DFT results

Calculations on Ca$_{3}$AuAl$_{3}$Si$_{2}$ [No. 189] with r²SCAN yield an interband imaginary permittivity ε″ at 3 eV of 18 and an interband imaginary permittivity ε″ at 5 eV of 6.3. Calculations on La$_{3}$Ni$_{4}$Cu$_{2}$ [No. 12] with r²SCAN yield an average volume per atom of 18.6 Å³ per atom. With HSE06 + spin-orbit coupling, we obtain for n-type carriers in ilmenite-type calcium stannate a maximum S²σ/τ at 300 K of 2.6 ×10¹⁰ W/(m K² s), a maximum S²σ/τ at 600 K of 7.1 ×10¹⁰ W/(m K² s) and a maximum S²σ/τ at 900 K of 13 ×10¹⁰ W/(m K² s). With r2SCAN+rVV10 with HSE06 band edges, we obtain for a Li$_{\mathrm{Sn}}$ center in tin(II) monofluorophosphate [No. 14] (remark: further charges may be stable) a (-/0) thermodynamic transition level above the valence band edge of 1.29 eV and a (-/0) thermodynamic transition level below the conduction band edge of 3.16 eV. With HSE12s, we obtain for CdSb$_{2}$ [No. 98] a minimum optical phonon frequency ω$_{min}$ at the Γ point (imaginary modes negative) of 39.87 cm^-1. Calculations on Cu$_{2}$MgMnS$_{4}$ [No. 121] with r²SCAN yield an incompressibility of 71 GPa. Calculations on Au3Si [Pmmm] with PBEsol yield a density ρ of 15.42 g/cc, an average nearest-neighbor distance ⟨d$_{NN}$⟩ of 2.732 Å, an a of 3.457 Å, a unit-cell parameter b of 3.481 Å and a mean distance between the gold site and the 12 closest atoms of 2.920 Å. Calculations on W$_{4}$Fe$_{5}$Ge [No. 123] with PBEsol+DMFT yield a largest long-lived d-shell local moment in the paramagnetic state of 1.641 μ_B and a max. instantaneous d moment of 2.180 μ_B. Calculations on Ga on Si's site next to Hf on Si's site in alpha-quartz SiO2 [P3221] with HSE06 (remark: Ga_Si–Hf_Si(0) has rearranged away from the named sites) yield a total magnetic moment in charge state 0 of 1 μ_B. With r²SCAN, we obtain for MoCoB(210) [No. 62] (outermost layer B, subsurface Mo) an E$_{vac}$ − E$_{F}$ of 4.92 eV. With r2SCAN+rVV10, we obtain for cubic strontium fluoride (111)/monoclinic hafnium trisulfide (001) an interfacial work of separation of 0.300 J/m², a smallest cross-interface atomic separation of 3.14 Å and an interfacial dipole energy of 0.134 eV. With r²SCAN, we obtain for CaZnSn [P63/mmc] a density of states at the Fermi level of 0.094 per eV per atom. Calculations on L21 AgAuZn$_{2}$ with r²SCAN yield a SC gap of 0.049 meV, a London penetration length of 26 nm, a ξ of 4400 nm, a Sommerfeld constant γ including the electron-phonon factor (1 + λ) of 3.2 mJ/(K² mol of formula units), a density of states at the Fermi level for both spins of 0.23 per eV per atom and an ω$_{p}$ of 9.3 eV. Calculations on RbCo$_{2}$PdBr$_{8}$ [No. 2] with HSE06 yield a calculated band gap E$_{g}$ of 1.01 eV. Calculations on the Zr 3d5/2 core level of zirconium germanate [No. 88] with HSE06 yield an E$_{B}$ measured from E$_{VBM}$ of 178.36 eV. With r²SCAN, we obtain for magnesium orthostannate [No. 55] (at 600 K) a κ$_{L}$ ∥ a (within one 100 nm grain) of 3.5 W m-1 K-1, a κ$_{L}$ ∥ b (within one 100 nm grain) of 3.1 W m-1 K-1 and a κ$_{L}$ along c in a single 100 nm grain of 5.8 W m-1 K-1.